Simulation summary

According to DFT-r2SCAN, YRhPO (space group P4/nmm) has an electric field gradient (EFG) Vzz at yttrium nuclei of 6.88 ×10²¹ V/m², an Y quadrupolar asymmetry parameter ηQ of 0.00, an electric field gradient (EFG) Vzz at rhodium nuclei of 2.29 ×10²¹ V/m², a Rh quadrupolar asymmetry parameter ηQ of 0.00, an electric field gradient (EFG) Vzz at phosphorus nuclei of -2.89 ×10²¹ V/m² and a P quadrupolar asymmetry parameter ηQ of 0.00.